Calculated properties

GaAlCu2Ag2Ti2 in P-4m2 | DFT (PBEsol) (remark: doubtful: the cells may differ in a second way, such as a distortion that only some of them made, so their differences needn't come from the stated change) | electronic DOS in a window of about ±0.4 eV centered on the Fermi energy 0.566 states/eV per atom
Sr4Ir2O9 (strontium iridium oxide) in P-3m1 | DFT (r2SCAN) | electronic DOS in a window of about ±0.4 eV centered on the Fermi energy 0.260 states/eV per atom | near-E_F spin polarization -82.02 % | maximum site-projected spin moment 1.165 μB
TaHf3S4Se4 in Cm, neutral Se-on-S antisite (Se_S) (site 2 of 4), 24 atoms per supercell | rVV10 | electronic DOS in a window of about ±0.4 eV centered on the Fermi energy 0.293 states/eV per atom
LaAg2SnGe (lanthanum silver tin germanide) in I4mm, substitutional Si on the Ge site (Si_Ge), on 1 of 5 sublattice sites | DFT (r2SCAN) | electronic DOS in a window of about ±0.4 eV centered on the Fermi energy 0.260 states/eV per atom
LaCoGe3 (lanthanum cobalt germanide) in I4mm | TASK | electronic DOS in a window of about ±0.4 eV centered on the Fermi energy 0.338 states/eV per atom
Al2Co2Ir2MnHf in P-4m2 | DFT-LDA | electronic DOS in a window of about ±0.4 eV centered on the Fermi energy 0.391 states/eV per atom | near-E_F spin polarization 21.67 % | maximum site-projected spin moment 3.035 μB
Sc5MoN6 in C2/m | HSEsol | electronic DOS in a window of about ±0.4 eV centered on the Fermi energy 0.308 states/eV per atom
TiNbCo6 in P-6m2 | DFT (PBEsol) | electronic DOS in a window of about ±0.4 eV centered on the Fermi energy 1.359 states/eV per atom
Cs2CrClBr5 in I4mm, no spin | DFT (r2SCAN) | electronic DOS in a window of about ±0.4 eV centered on the Fermi energy 0.919 states/eV per atom | total energy with respect to the ferromagnetically initialized calculation 1740 meV per Cr atom
W8SiGe3 in P422 | TM | electronic DOS in a window of about ±0.4 eV centered on the Fermi energy 0.635 states/eV per atom
SnSiGe2 in P3m1 | hybrid DFT (HSE06) (remark: doubtful) | electronic DOS in a window of about ±0.4 eV centered on the Fermi energy 0.143 states/eV per atom
Fe2Ni9As (iron nickel arsenide) in P4/mmm | optPBE-vdW | electronic DOS in a window of about ±0.4 eV centered on the Fermi energy 0.952 states/eV per atom | near-E_F spin polarization -48.35 % | maximum site-projected spin moment 2.920 μB
CuFeSb in R3m, Zn substituting for Cu (8-fold site), 1 in 8 | DFT (r2SCAN) | electronic DOS in a window of about ±0.4 eV centered on the Fermi energy 0.439 states/eV per atom | near-E_F spin polarization -20.12 % | total magnetization of the cell 22.3 μB | maximum site-projected spin moment 3.078 μB
Ta-Fe-Sn compound TaFe2Sn in Fm-3m, neutral Sn vacancy (V_Sn), 32 atoms per supercell | MS1 (remark: not the ground state; doubtful: the cells may be in different spin or electronic states, so their differences needn't come from the stated change) | electronic DOS in a window of about ±0.4 eV centered on the Fermi energy 0.559 states/eV per atom | near-E_F spin polarization -27.05 % | total magnetization of the cell 30.25 μB | maximum site-projected spin moment 2.524 μB
Co5Ni4 in I4/mmm | DFT (PBEsol) | electronic DOS in a window of about ±0.4 eV centered on the Fermi energy 1.100 states/eV per atom | near-E_F spin polarization -59.41 % | maximum site-projected spin moment 1.675 μB
Zr3NbAl2C2 (zirconium niobium aluminum carbide) in P3m1 | DFT-LDA | electronic DOS in a window of about ±0.4 eV centered on the Fermi energy 0.420 states/eV per atom